DFT results

At the r2SCAN+rVV10 level, orthorhombic Cs3AsSe4 (Pnma, #62) shows an energy of formation of -1.0 eV per atom.